formula; space group; functional; result
strontium titanium fluoride SrTiF₆; R3̄, no. 148; mBEEF; "volume of the conventional unit cell (hexagonal axes) 475.2 Å³; number of formula units Z 3"
HfRuPtSi2; I-4m2; PET-OMat-S (machine-learned potential); "volume of the conventional unit cell 156.5 Å³; number of formula units Z 2"